Computed values

| compound | space group | method | result |
|---|---|---|---|
| Mg5S3TeSe | Imm2 | DFT-PBEsol | cell volume V (20 atoms) 392.7 Å³ |
| CuCNSe | P63mc | DFT-r2SCAN | cell volume V (8 atoms) 156.4 Å³ |
| KLiH2Te2 | Pm | MACE-MPA-0 (machine-learned potential) | cell volume V 173.1 Å³; number of formula units Z 1 |
| zinc-blende CdS | F-43m | optB86b-vdW | cell volume V 201.8 Å³; number of formula units Z 4 |
| intermetallic Ru5Co2 | R-3m | DFT-PBEsol | cell volume V (hexagonal axes) 266.4 Å³; number of formula units Z 3 |
| Ge2SnSiO8 | P1 | DFT-PBE | cell volume V (12 atoms) 197.8 Å³; volume per atom 16.48 Å³ |
| ZrS2 (zirconium sulfide) | R-3m | r2SCAN+rVV10 | cell volume V (hexagonal axes, Z = 3) 210.7 Å³; volume per atom 23.41 Å³ |
| Mg3ZnSe4 (magnesium zinc selenide) | R-3m | r2SCAN+D3(BJ) | cell volume V (hexagonal axes) 471.9 Å³; number of formula units Z 3; volume per atom 19.66 Å³ |